First-principles data

formula, symmetry, case, method, remark, result
Ga11Fe4Ge, "P2/m, No. 10", -, r2SCAN, -, modulus of elasticity in shear 70 GPa; Young's modulus E 175 GPa
Pd2NiMg, "P4/mmm, No. 123", -, r2SCAN, -, nickel 3d density of states at the Fermi energy per eV per nickel atom 1.00; palladium 4d density of states at the Fermi energy per eV per palladium atom 0.16
FeCu4BiPbS6, "Pmc21, No. 26", -, r2SCAN, -, largest sphere-integrated spin magnetic moment 3.25 Bohr magnetons; E(best non-AM order) − E(best AM order) -161 meV per magnetic atom
MgY2Zn2Cd2, P-1, -, HSE06, -, theoretical band gap Eg 0.00 eV
CaAsO3, "P-1, No. 2", n-type carriers, r2SCAN+SOC, -, Seebeck coefficient at 600 K and a carrier concentration of 1e+18 cm⁻³ -734 μV K⁻¹; Seebeck coefficient at 600 K and a carrier concentration of 1e+19 cm⁻³ -536 μV K⁻¹; Seebeck coefficient at 600 K and a carrier concentration of 1e+20 cm⁻³ -339 μV K⁻¹; Seebeck coefficient at 600 K and a carrier concentration of 1e+21 cm⁻³ -155 μV K⁻¹
PdNiLa4N4, "Cmmm, No. 65", "+3.6% biaxial strain in the (001) plane, other dimensions held", r2SCAN, "doubtful: the k-mesh, or the interpolation on it, may be too coarse", density of states within about 0.2 eV of the Fermi energy 0.170 states/eV per atom
Zn3Rh2Hf3, "P-62m, No. 189", -, r2SCAN, -, theoretical band gap Eg 0.00 eV
CuZr3C, "Cmcm, No. 63", -, r2SCAN, -, stiffness coefficient c44 55.4 GPa; stiffness coefficient c55 81.2 GPa; stiffness coefficient c66 56.8 GPa
Pt3S2O2, P4232, -, PBEsol, -, enthalpy of formation -0.12 eV atom⁻¹
Sc3Ir4Si4, Immm, -, r2SCAN, -, Sc 3d orbital occupancy per atom 1.9; DOS-weighted average of E − EF over occupied Sc 3d states -2.43 eV; Ir 5d orbital occupancy per atom 8.1; DOS-weighted average of E − EF over occupied Ir 5d states -3.39 eV; Si 3p orbital occupancy per atom 3.0; DOS-weighted average of E − EF over occupied Si 3p states -4.05 eV
SnIn4Ag3, "P3m1, No. 156", "lead atom occupying an indium lattice site (next to 3 Ag and 9 In), 1 in 16", HSE12, doubtful, density of states within about 0.4 eV of the Fermi energy 0.317 states/eV per atom
film of HfB2(10-11) [P6/mmm] on GaSb(110) [F-43m], -, -, r2SCAN+rVV10, this method failed a lab check: work of separation, work of separation W_sep 1.59 J/m²